Calculated properties

W3MoO12 [I4mm], -1.2% uniaxial strain along [100] by evGW0@r2SCAN -> calculated Eg^dir 1.251 eV, median energy of optical transitions 5.688 eV
glassy Ga17Ge6Sb27Te50 (at.%) by r2SCAN+rVV10 (remark: a learned potential made the glass) -> average BEC of Ga 2.43 e, average BEC of Ge 1.82 e, average BEC of Sb 1.70 e, average BEC of Te -1.97 e